Sc2FeVO6 in R3 by r²SCAN+rVV10 → total magnetic moment per atom 0.58 μB per atom
La2ZnRhO6 in P21/c by r²SCAN (remark: the magnetic order is undecided) → total magnetic moment per atom 0.10 μB per atom
V₃Fe₂Ru₂ in No. 166 by r²SCAN → total magnetic moment per atom 0.42 μB per atom
CoV in No. 221 by HSEsol → total magnetic moment per atom 1.00 μB per atom
MgFeF₄ in No. 65 by r²SCAN+U → total magnetic moment per atom 0.00 μB per atom
K₁₁LiMn₄O₁₆ in No. 121 by r²SCAN+U → total magnetic moment per atom 0.00 μB per atom
KV₃O₇ in No. 59 by r²SCAN (remark: the magnetic order is undecided) → total magnetic moment per atom 0.00 μB per atom
CaGdO2 in R-3m by r²SCAN → total magnetic moment per atom 0.00 μB per atom
Y₆Rh₂In in No. 71 by r²SCAN → total magnetic moment per atom 0.00 μB per atom
B19 TiAu in Pmma by r²SCAN+SOC → total magnetic moment per atom 0.56 μB per atom
YbPu(BO₃)₂ in No. 148 by r²SCAN+U → total magnetic moment per atom 0.40 μB per atom
Mn₂HfZr₂S₈ in No. 12 by GGA-PBEsol → total magnetic moment per atom 0.74 μB per atom